First-principles data

Formula & Symmetry & Case & Functional & Remark & Result \\
\hline
orthorhombic Cu$_2$Sr$_3$O$_5$ & Immm & - & PBEsol+DMFT & doubtful: the run may have ended in a false, metastable or unconverged electronic or spin state & max. long-lived d moment (PM state) 0.389 Bohr magnetons; max. d-shell μ$_{inst}$ 0.825 Bohr magnetons; ratio of the quasiparticle effective mass to the band mass 3.178 \\
orthorhombic NiCoFe & Amm2 & - & PBEsol+DMFT & - & max. long-lived d moment (PM state) 2.000 Bohr magnetons; max. d-shell μ$_{inst}$ 2.458 Bohr magnetons \\
orthorhombic Ga$_2$Au$_3$Ni$_3$ & Pmmm & - & PBEsol+DMFT & - & max. long-lived d moment (PM state) 0.082 Bohr magnetons; max. d-shell μ$_{inst}$ 0.983 Bohr magnetons; ratio of the quasiparticle effective mass to the band mass 1.360 \\
tetragonal PtRh$_2$Sc & P4/mmm & silver at the rhodium position, doped with 6.25% silver & PBEsol+DMFT & - & max. long-lived d moment (PM state) 0.114 Bohr magnetons; max. d-shell μ$_{inst}$ 1.240 Bohr magnetons \\